Computed values

Al5 Au1 Pt1 Sr1 (space group #44) | r2SCAN | elastic stiffness constant C44 50.0 GPa | elastic stiffness constant C55 54.2 GPa | elastic stiffness constant C66 63.1 GPa
Al1 Sc1 Se3 (space group #40), electrons | HSE06+SOC | S at carrier concentration 1e+18 cm⁻³ and T = 900 K -706 μV K⁻¹ | S at carrier concentration 1e+19 cm⁻³ and T = 900 K -508 μV K⁻¹ | S at carrier concentration 1e+20 cm⁻³ and T = 900 K -313 μV K⁻¹ | S at carrier concentration 1e+21 cm⁻³ and T = 900 K -142 μV K⁻¹
Ca1 In1 N1 Y2 (space group #123) | r2SCAN | electric field gradient V_zz at Ca -5.77 ×10²¹ V/m² | η_Q(Ca) 0.00 | unsigned quadrupole coupling constant (QCC) of Ca 5.69 MHz | highest zero-field quadrupole resonance frequency of the Ca nuclei 1.22 MHz | electric field gradient V_zz at Y -15.7 ×10²¹ V/m² | η_Q(Y) 0.11
BaP8 (space group P-1), Ge on P's site, site 2i at 0.1 0.73 0.96, in the growth that favours it most | r²SCAN with HSE06 band edges | formation energy at the VBM for charge state +1 0.72 eV | formation energy at the VBM for charge state 0 0.93 eV | formation energy at the VBM for charge state -1 1.36 eV
Au2 Pd3 Pt1 (space group #123) | r2SCAN | lightness (L*) 84 | CIELAB red-green coordinate a* 1 | color parameter b* 5 | C*_ab 5
Rb2 Se2 Te1 (space group #36) | r²SCAN+rVV10 | Se 4p orbital occupancy per atom 4.8 | Se 4p-band center vs. VBM (occupied states) -1.83 eV
K4 Np3 Sc1 Se8 (space group #166) | r²SCAN+rVV10 | electric field gradient V_zz at Sc 0.051 ×10²¹ V/m² | η_Q(Sc) 0.00 | unsigned quadrupole coupling constant (QCC) of Sc 0.271 MHz | highest zero-field quadrupole resonance frequency of the Sc nuclei 0.058 MHz
C9H12LiNO3 (space group #2) | r²SCAN+rVV10 | Bader volume averaged over Li sites 3.1 Å3 | Bader volume averaged over C sites 9.3 Å3 | Bader volume averaged over O sites 15.9 Å3 | Bader volume averaged over N sites 11.0 Å3 | Bader volume averaged over H sites 6.3 Å3
T′-type La3Ni2O6 | r²SCAN+U | relative change in cell parameter a (%) for a relative volume change of 1% 0.28 | percentage lattice strain Δc/c at 1% volume dilatation 0.45
S2 Sn3 Te4 (space group #156), uniaxial [11-20] strain of +4.5%, laterally clamped | r²SCAN+D3(BJ) | near-Fermi-level density of states (DOS, window half-width ≈ 0.2 eV) 0.186 states/eV per atom | longitudinal stress in uniaxial tension (+) or compression (−) 2.983 GPa
Mg1 O4 Sn3 (space group #99) | LDA | hole effective mass m_h* harmonically averaged over directions 0.925 mₑ
Cd8 Hg3 Ru1 Te12 (space group #1) | r²SCAN+rVV10 | formation enthalpy -0.30 eV atom⁻¹
K4 Na1 Np3 O12 (space group #229) | r2SCAN | mean atomic volume 15.7 Å^3/atom
K4Hf5O12 (space group P-3m1) | G0W0@r²SCAN | calculated minimum direct gap minus fundamental gap from G0W0, excluding exciton binding 0.00 eV
Au2 In1 Lu2 (space group #127) | r2SCAN | electric field gradient V_zz at Lu 15.0 ×10²¹ V/m² | η_Q(Lu) 0.72 | unsigned quadrupole coupling constant (QCC) of Lu 1263 MHz | highest zero-field quadrupole resonance frequency of the Lu nuclei 256 MHz | electric field gradient V_zz at In 7.20 ×10²¹ V/m² | η_Q(In) 0.00
In3AlO6 (space group R-3) | r2SCAN | single-axis r.m.s. amplitude of vibration of O at 0 K 5.2 pm | single-axis r.m.s. amplitude of vibration of O at 300 K 7.0 pm | single-axis r.m.s. amplitude of vibration of Al at 0 K 4.3 pm | single-axis r.m.s. amplitude of vibration of Al at 300 K 6.2 pm | single-axis r.m.s. amplitude of vibration of In at 0 K 3.2 pm | single-axis r.m.s. amplitude of vibration of In at 300 K 6.0 pm